Calculations on Ca<sub>2</sub>Co in I4/mmm with r2SCAN yield an ε″ (interband, 3 eV) of 5.8 and an ε″ (interband, 5 eV) of 3.1. With r2SCAN, we obtain for Sc<sub>2</sub>Hf<sub>3</sub>ZrN<sub>6</sub> in C2/m an ε″ (interband, 3 eV) of 1.2 and an ε″ (interband, 5 eV) of 4.5. With r2SCAN, we obtain for EuCdPb in P6<sub>3</sub>mc an ε″ (interband, 3 eV) of 15 and an ε″ (interband, 5 eV) of 4.6. With r2SCAN, we obtain for Y6Mg23Te in Fm-3m an ε″ (interband, 3 eV) of 8.6 and an ε″ (interband, 5 eV) of 2.8. Calculations on LaMg11Ag in C2/m with r2SCAN yield an ε″ (interband, 3 eV) of 8.5 and an ε″ (interband, 5 eV) of 1.5. With r²SCAN+rVV10, we obtain for TiTe<sub>2</sub> in R-3m an ε″ (interband, 3 eV) of 11 and an ε″ (interband, 5 eV) of 4.0. With r2SCAN, we obtain for LaZn<sub>11</sub>Al in C2/m an ε″ (interband, 3 eV) of 14 and an ε″ (interband, 5 eV) of 5.3. Calculations on V<sub>2</sub>CoPtH in P4/mmm with r2SCAN yield an ε″ (interband, 3 eV) of 21 and an ε″ (interband, 5 eV) of 6.7. Calculations on Ta<sub>4</sub>Ga<sub>2</sub>C in Pbam with r2SCAN yield an ε″ (interband, 0.5 eV) of 40, an ε″ (interband, 0.75 eV) of 33, an ε″ (interband, 1 eV) of 22, an ε″ (interband, 1.25 eV) of 20, an ε″ (interband, 1.5 eV) of 21 and an ε″ (interband, 2 eV) of 20. Calculations on La2PtAgZn in P21/m with r2SCAN yield an ε″ (interband, 0.5 eV) of 88, an ε″ (interband, 0.75 eV) of 57, an ε″ (interband, 1 eV) of 42, an ε″ (interband, 1.25 eV) of 29, an ε″ (interband, 1.5 eV) of 21 and an ε″ (interband, 2 eV) of 14. With r2SCAN, we obtain for BaCa<sub>6</sub>Mg<sub>6</sub> in Immm an ε″ (interband, 3 eV) of 3.9 and an ε″ (interband, 5 eV) of 3.0. With r2SCAN, we obtain for Pt<sub>2</sub>GeSi in Pmc2<sub>1</sub> an ε″ (interband, 0.5 eV) of 36, an ε″ (interband, 0.75 eV) of 26, an ε″ (interband, 1 eV) of 18, an ε″ (interband, 1.25 eV) of 14, an ε″ (interband, 1.5 eV) of 13 and an ε″ (interband, 2 eV) of 17.